TaFeGe in Pnma, #62 by r2SCAN meta-GGA → unit cell volume (12 atoms) 174.4 Å³
AlCr<sub>2</sub>Te<sub>4</sub> in P-3m1, #164 by r2SCAN meta-GGA → unit cell volume 387.5 Å³, number of atoms in the cell 14, volume per atom 27.68 Å³
HfNb<sub>9</sub> in P4/mmm, #123 by MACE-MPA-0 (machine-learned potential) → conventional cell volume 186.5 Å³, number of atoms in the cell 10
Pt<sub>3</sub>Zn<sub>2</sub>Te in I4/mmm, #139 by r2SCAN+rVV10 → unit cell volume 405.4 Å³, number of formula units Z 4, volume per atom 16.89 Å³
NaLaPd2 in Fm-3m by r2SCAN meta-GGA → unit-cell volume (Z = 4) 351.5 Å³
Pb4CdSnTe6 in P-3m1 by GGA-PBEsol → volume of the conventional unit cell (12 atoms) 382.4 Å³
ZrS<sub>2</sub> in P2<sub>1</sub>/c, #14 by MACE-MPA-0 (machine-learned potential) → volume of the unit cell (Z = 4) 245.9 Å³, volume per atom 20.50 Å³
Pb<sub>2</sub>TeS in R-3m, #166 by PET-OMAD-S (machine-learned potential) → unit cell volume (hexagonal axes) 353.1 Å³, number of formula units Z 3
NaZr<sub>2</sub>(PO<sub>4</sub>)<sub>3</sub> in R-3c, #167 by r2SCAN+rVV10 → unit cell volume (hexagonal axes, 108 atoms) 1525 Å³
SnGe3O8 in Immm by PET-OMAD-S+D3(BJ) (machine-learned potential) → unit cell volume (24 atoms) 239.6 Å³, volume per atom 9.984 Å³
Aurivillius-phase CaBi<sub>4</sub>Ti<sub>4</sub>O<sub>15</sub> in Cmc2<sub>1</sub>, #36 by HSE06 hybrid DFT → cell volume (96 atoms) 1211 Å³
thiospinel FeCr<sub>2</sub>S<sub>4</sub> by MS2 → cell volume 994.0 Å³, number of atoms in the cell 56
Pb<sub>4</sub>SeBr<sub>6</sub> in Cm, #8 by r2SCAN+rVV10 → unit cell volume (22 atoms) 675.4 Å³
Cu<sub>3</sub>TiO<sub>4</sub> in C2/m, #12 by r2SCAN+U → volume of the unit cell (16 atoms) 189.8 Å³, volume per atom 11.86 Å³
KTlSb<sub>2</sub>O<sub>4</sub> in C2, #5 by r2SCAN meta-GGA → cell volume V 327.2 Å³, number of atoms in the cell 16
Sc<sub>4</sub>NiRh<sub>2</sub>Au in R-3m, #166 by r2SCAN meta-GGA → cell volume (hexagonal axes) 410.2 Å³, number of atoms in the cell 24
BiSbSeBr in R-3m by r2SCAN+rVV10 → unit cell volume (hexagonal axes) 764.6 Å³, number of formula units Z 6, volume per atom 31.86 Å³
D019 Fe3Ge in P63/mmc by r2SCAN meta-GGA → volume of the conventional unit cell (Z = 2) 98.08 Å³
Ag<sub>7</sub>InSn<sub>2</sub> in C2/m, #12 by GAM → unit cell volume (20 atoms) 413.7 Å³
Ti2Ni-type Hf<sub>2</sub>Co by r2SCAN meta-GGA → volume of the unit cell (96 atoms) 1712 Å³
Ta<sub>3</sub>Mo<sub>2</sub> in I4/mmm, #139 by r2SCAN meta-GGA → volume of the conventional unit cell (Z = 2) 168.9 Å³
Ta<sub>2</sub>SiGe<sub>3</sub> in C2, #5 by PET-OMAD-S (machine-learned potential) → unit-cell volume 185.3 Å³, number of formula units Z 2
Li2PtGa in F-43m by LAK → cell volume V 224.6 Å³, number of atoms in the cell 16
Ti<sub>2</sub>Cu<sub>3</sub> in I4/mmm, #139 by r2SCAN meta-GGA (remark: doubtful) → volume of the unit cell (Z = 2) 136.5 Å³, volume per atom 13.65 Å³